{"formula": "Ag4HfSc3", "sg": "I4/mmm", "case": "I4/mmm ordering, 42% unlike pairs", "xc": "r2SCAN+SOC", "D(E) averaged from about 0.4 eV below to about 0.4 eV above EF [states/eV per atom]": 0.953}
{"formula": "AgBa8Bi5", "sg": "I-4", "xc": "r2SCAN+rVV10", "ΔEf [eV atom⁻¹]": -1.08}
{"formula": "CdCsF6Sr", "sg": "Imma", "xc": "r2SCAN", "energy above the hull (EAH) [meV/atom]": 67, "atomization energy per atom [eV atom⁻¹]": 3.85, "calculated density [g/cm³]": 4.36}
{"formula": "CaP2Zn2", "sg": "P-3m1", "xc": "LAK", "calculated density [g/cm³]": 3.95, "decomposition energy ΔEd (compound minus competing phases) [meV/atom]": -109}
{"formula": "Nd2Ru2GeSi", "sg": "P4mm", "case": "at 4 GPa", "xc": "HSE06", "volume per atom [Å³ per atom]": 19.9}
{"formula": "Mg3NiRh2", "sg": "Cmmm", "xc": "OFR2", "remark": "doubtful: it includes the strain energy of another functional's geometry", "ΔEf [eV atom⁻¹]": -0.32}
{"formula": "K2TlTiCl6", "sg": "P-1", "xc": "r2SCAN+U+rVV10", "NN Ti–Cl separation [Å]": 2.39, "NN Tl–Cl separation [Å]": 3.07, "NN K–Cl separation [Å]": 3.10}
{"formula": "NaO4STl", "sg": "P31c", "xc": "HSE06", "computed Eg (direct) [eV]": 5.66, "computed fundamental gap including spin–orbit effects [eV]": 5.40, "computed smallest same-k valence-to-conduction gap with SOC [eV]": 5.45}
{"formula": "BaPdSb3", "sg": "Cmcm", "xc": "r2SCAN+rVV10", "volume per atom [Å³ per atom]": 28.0}
{"formula": "AgFe2Sc6", "sg": "Immm", "xc": "r2SCAN", "Fe–Fe nearest-neighbor distance [Å]": 2.18, "NN Sc–Fe separation [Å]": 2.62, "NN Sc–Ag separation [Å]": 2.88}
{"formula": "hexagonal WN(10-10) on top of monoclinic ZrO2(110)", "xc": "r2SCAN+rVV10", "shortest interatomic distance across the interface [Å]": 1.89, "interface dipole [eV]": 1.85}
{"formula": "BN", "sg": "P6_3/mmc", "xc": "HSE06", "computed VBM–CBM gap [eV]": 5.51, "experiment": "BN (hexagonal, P63/mmc): band gap = 6.4 eV (approximate)"}
{"formula": "tetragonal LaCuOS(001) on top of orthorhombic Au2O3(110)", "xc": "r2SCAN+rVV10", "shortest interatomic distance across the interface [Å]": 1.83, "interface dipole [eV]": -1.62}
{"formula": "CeO4P", "sg": "P2_1/c", "xc": "AM05", "Ce spin magnetic moment ms [μ_B]": 0.94}
{"formula": "Bi2Hg", "sg": "I4/mmm", "xc": "r2SCAN+rVV10", "interband ε2 at 0.5 eV": 37, "interband ε2 at 0.75 eV": 24, "interband ε2 at 1 eV": 7.5, "interband ε2 at 1.25 eV": 13, "interband ε2 at 1.5 eV": 18, "interband ε2 at 2 eV": 20}
{"formula": "BSe", "sg": "R-3m", "xc": "DD-RSH-CAM", "computed VBM–CBM gap [eV]": 2.87}